formula; space group; functional; result
La4IrPt3; Pmm2, #25; r2SCAN; "energy above hull 7 meV/atom; cohesive energy 6.14 eV/atom; states at Fermi level 0.66 per eV per atom; unenhanced Sommerfeld coefficient 12.40 mJ/(mol K²); density 11.1 g/cm³; formation energy with spin-orbit coupling -1.112 eV/atom"
HfZrTiPd4As4; Pm; r2SCAN; "energy above hull 7 meV/atom; cohesive energy 4.90 eV/atom; states at Fermi level 0.10 per eV per atom; unenhanced Sommerfeld coefficient 2.6 mJ/(mol K²); density 8.97 g/cm³; formation energy with spin-orbit coupling -0.843 eV/atom"
CuMnCr4S8; F-43m, #216; r2SCAN; "energy above hull 5 meV/atom; cohesive energy 4.19 eV/atom; states at Fermi level 0.34 per eV per atom; unenhanced Sommerfeld coefficient 11.2 mJ/(mol K²); density 3.90 g/cm³"
PuAlSiH; P-6m2; r2SCAN; "energy above hull 1 meV/atom; cohesive energy 3.97 eV/atom; states at Fermi level 0.07 per eV per atom; unenhanced Sommerfeld coefficient 0.68 mJ/(mol K²); density 7.96 g/cm³; formation energy with spin-orbit coupling -0.496 eV/atom"
La2ScPd2; P4/mbm, #127; r2SCAN; "energy above hull 56 meV/atom; cohesive energy 4.68 eV/atom; states at Fermi level 1.12 per eV per atom; unenhanced Sommerfeld coefficient 13.15 mJ/(mol K²); density 7.06 g/cm³"
Y2Au12Si7; P-3, #147; r2SCAN; "energy above hull 100 meV/atom; cohesive energy 4.13 eV/atom; states at Fermi level 0.29 per eV per atom; unenhanced Sommerfeld coefficient 14.5 mJ/(mol K²); density 11.99 g/cm³; formation energy with spin-orbit coupling -0.243 eV/atom"
SrSbAs; Pm; r²SCAN+rVV10; "energy above hull 37 meV/atom; cohesive energy 3.45 eV/atom; states at Fermi level 0.014 per eV per atom; unenhanced Sommerfeld coefficient 0.09 mJ/(mol K²); density 5.47 g/cm³; formation energy with spin-orbit coupling -0.849 eV/atom"
Sr2NiSi3; Fmmm, #69; r2SCAN; "energy above hull 5 meV/atom; cohesive energy 4.27 eV/atom; states at Fermi level 0.40 per eV per atom; unenhanced Sommerfeld coefficient 5.64 mJ/(mol K²); density 3.97 g/cm³"
Ca2MnIr3Ga4; P-4m2, #115; r2SCAN; "energy above hull 59 meV/atom; cohesive energy 4.60 eV/atom; states at Fermi level 0.46 per eV per atom; unenhanced Sommerfeld coefficient 10.9 mJ/(mol K²); density 9.04 g/cm³; formation energy with spin-orbit coupling -0.576 eV/atom"
NbMo2Fe9; R-3m, #166; r2SCAN; "energy above hull 200 meV/atom; cohesive energy 4.80 eV/atom; states at Fermi level 0.81 per eV per atom; unenhanced Sommerfeld coefficient 22.8 mJ/(mol K²); density 8.35 g/cm³"
Y2Rh2Si; C2/c, #15; r2SCAN; "energy above hull 45 meV/atom; cohesive energy 5.75 eV/atom; states at Fermi level 0.65 per eV per atom; unenhanced Sommerfeld coefficient 7.70 mJ/(mol K²); density 7.03 g/cm³"
Nb4InB2S; P-6m2, #187; r2SCAN; "energy above hull 0.0 meV/atom; cohesive energy 6.19 eV/atom; states at Fermi level 0.31 per eV per atom; unenhanced Sommerfeld coefficient 5.92 mJ/(mol K²); density 7.29 g/cm³"
Na2AgCuCl5; Cmc21, #36; r²SCAN+U; "energy above hull 77 meV/atom; states at Fermi level 0.38 per eV per atom; unenhanced Sommerfeld coefficient 8.01 mJ/(mol K²); density 3.14 g/cm³"
Zr4ZnP; P4/mcc, #124; r2SCAN; "energy above hull 53 meV/atom; cohesive energy 5.29 eV/atom; states at Fermi level 0.76 per eV per atom; unenhanced Sommerfeld coefficient 10.68 mJ/(mol K²); density 6.63 g/cm³"
Zr3Ti; Cmcm; r2SCAN; "energy above hull 63 meV/atom; cohesive energy 5.38 eV/atom; states at Fermi level 0.81 per eV per atom; unenhanced Sommerfeld coefficient 7.60 mJ/(mol K²); density 6.06 g/cm³"
Rh12ZnB6; Im-3, #204; r2SCAN; "energy above hull 35 meV/atom; cohesive energy 5.78 eV/atom; states at Fermi level 0.76 per eV per atom; unenhanced Sommerfeld coefficient 34.2 mJ/(mol K²); density 10.44 g/cm³"